AgCoIrF6 (No. 163), 193Ir Mössbauer effect by r2SCAN → isomer shift (IS) at the Ir site relative to Ir metal -3.08 mm/s
La2GdMg3Ir2Pd (No. 38), 193Ir Mössbauer effect by r2SCAN → isomer shift (IS) at the Ir site relative to Ir metal 2.31 mm/s
Sr5Ir6O18 (No. 204), 193Ir Mössbauer effect by r2SCAN → isomer shift (IS) at the Ir site relative to Ir metal -0.69 mm/s
BaIrF6 (R-3), 193Ir Mössbauer spectrum by r2SCAN → isomer shift (IS) at the Ir site relative to Ir metal -1.65 mm/s
IrSbAs (No. 14), 193Ir Mössbauer effect by r2SCAN → isomer shift (IS) at the Ir site relative to Ir metal -0.38 mm/s
Rh5IrIn6 (No. 10), 193Ir Mössbauer effect by r2SCAN → isomer shift (IS) at the Ir site relative to Ir metal -1.42 mm/s
Ca2Ir2In (No. 15), 193Ir Mössbauer effect by r2SCAN → isomer shift (IS) at the Ir site relative to Ir metal 1.43 mm/s
Fe7Ir (No. 139), 193Ir Mössbauer effect by r2SCAN → isomer shift (IS) at the Ir site relative to Ir metal 0.83 mm/s
UIr2 (Fd-3m), 193Ir Mössbauer spectrum by r2SCAN → isomer shift (IS) at the Ir site relative to Ir metal 1.17 mm/s
YIrP (No. 194), 193Ir Mössbauer effect by r2SCAN → isomer shift (IS) at the Ir site relative to Ir metal 0.73 mm/s